- ScMg14In (#123): r2SCAN (ρλ)_max (worst transport axis) 13.4 ×10⁻¹⁶ Ω m²